compound	symmetry	theory	result
La3Ni7Pd2	R-3m, no. 166	DFT (r2SCAN)	average Bader volume per La atom 19.6 Å3; average Bader volume per Ni atom 14.0 Å3; average Bader volume per Pd atom 17.1 Å3
Ni15TaZn4	P4/mmm, no. 123	DFT (r2SCAN)	average Bader volume per Ta atom 12.1 Å3; average Bader volume per Ni atom 11.3 Å3; average Bader volume per Zn atom 10.5 Å3
Ba3Pd2Sb3	Cmcm, no. 63	r2SCAN+rVV10	average Bader volume per Ba atom 28.7 Å3; average Bader volume per Pd atom 26.9 Å3; average Bader volume per Sb atom 37.4 Å3
PdSr3Zn	P2_1/m, no. 11	DFT (r2SCAN)	average Bader volume per Sr atom 27.8 Å3; average Bader volume per Pd atom 46.6 Å3; average Bader volume per Zn atom 44.5 Å3